PBE predicts that NaMg2As2H (#156) has a net magnetization of 0.00 μB per atom.
r2SCAN gives MgAuP (#62) a net magnetization of 0.00 μB per atom.
r2SCAN predicts that ScBe2H (#187) has a net magnetization of 0.00 μB per atom.
r2SCAN+rVV10 gives hexagonal delafossite CuScO2 a net magnetization of 0.00 μB per atom.